amorphous Zn49Ga25Zr20In6 oxide was studied in r2SCAN+rVV10 (remark: a learned potential made the glass; this method failed its lab check; its conductivities tend to be low), where its Allen-Feldman thermal conductivity at 300 K equals 0.838 W/m-K and its thermal diffusivity at 300 K equals 0.325 mm²/s.
Y4GeP3 in Pm-3m was studied in r2SCAN meta-GGA, where its ħω_p equals 3.35 eV, its vF,rms equals 6.09 ×10⁵ m/s and its resistivity–mean free path product (ρλ) equals 27.0 ×10⁻¹⁶ Ω m².
Within r2SCAN+rVV10, Ag2 Br1 Hg1 I3 in Cm is found to have an avg. Bader vol. (Ag) of 25.1 Å^3, an avg. Bader vol. (Hg) of 27.7 Å^3, an avg. Bader vol. (I) of 43.7 Å^3 and an avg. Bader vol. (Br) of 36.6 Å^3.
Within r2SCAN meta-GGA, Ba1 F5 Rh1 in C2/c is found to have an energy above the hull (EAH) of 118 meV atom⁻¹, an atomization energy per atom of 4.49 eV atom⁻¹ and a calculated density of 4.39 g/cm3.
NaHSeO4 (sodium hydrogen selenate) in P21/c was studied in r2SCAN meta-GGA, where its ΔEf equals -1.15 eV atom⁻¹. In experiments on NaHSeO4 (phase not stated), the formation enthalpy is -822.23 kJ/mol (single crystal, 298.15 K, solution calorimetry).
Within r2SCAN meta-GGA, Vac_Fe^× in B2 Fe5 Si1 W2 in P4/mbm (2c position, (x, y, z) = (0, 0.5, 0.5), iron-rich environment) is found to have an unrelaxed E_form of 1.75 eV and a net magnetic moment change Δμ of 0.2 μB.
Within r2SCAN meta-GGA, an isolated Rh solute atom in beta-Mn3Al9Si (remark: it replaces Mn) is found to have a ΔH_soln (at solute saturation) of 0.42 eV and a volume change of 2.8 Å³ per solute atom.
Within r2SCAN meta-GGA, In3 La2 Rh2 in C2/m is found to have an occupation n_5s per In atom of 1.1, a centroid of the occupied In 5s PDOS (EF = 0) of -5.98 eV, an occupation n_5p per In atom of 2.0 and a centroid of the occupied In 5p PDOS (EF = 0) of -2.63 eV.